Calculated properties

Hf3TaN (Pm-3m) / TM / formation energy -0.75 eV/atom
RbZn4P2Bi (R-3m) / GGA-PBEsol / formation energy -0.15 eV/atom
ScCuAu (I4mm) / r²SCAN / formation energy -0.58 eV/atom
MnRu2Co3 (C2/m) / MACE-MPA-0 (machine-learned potential) / formation energy 0.14 eV/atom
In8SnPb (C2/m) / rev-vdW-DF2 (remark: doubtful: it includes the strain energy of another functional's geometry) / formation energy 0.00 eV/atom
Ba2FeBiO6 (Fm-3m) / GGA-PBEsol (remark: not the ground state) / formation energy -1.93 eV/atom
BiAuTe (C2/c) / r²SCAN+rVV10 / formation energy -0.12 eV/atom
Sr2Ge (Fm-3m) / SevenNet-0 (machine-learned potential) / formation energy -0.57 eV/atom
barium platinate (BaPtO3) (C2/m) / r²SCAN+D3(BJ) (remark: doubtful: it includes the strain energy of another functional's geometry) / formation energy -1.74 eV/atom
Ba2ScRuO6 (Fm-3m) / r²SCAN / formation energy -2.77 eV/atom
calcium metagermanate perovskite (Pnma) / MS2 / formation energy -2.36 eV/atom [experimental value: CaGeO3 (triclinic, P-1): formation enthalpy = -1285.3 kJ/mol (298 K)]
CdRhNiSn (F-43m) / GGA-PBEsol / formation energy -0.20 eV/atom
MnPd2Co (I4/mmm) / PET-OMat-S (machine-learned potential) / formation energy -0.07 eV/atom
TaVMo2O11 (R3m) / vdW-DF-C09 / formation energy -2.36 eV/atom
V5Cr4Ru (R-3m) / r²SCAN / formation energy -0.12 eV/atom
Ti5Ru (Cmmm) / AM05 (remark: doubtful: it includes the strain energy of another functional's geometry) / formation energy -0.24 eV/atom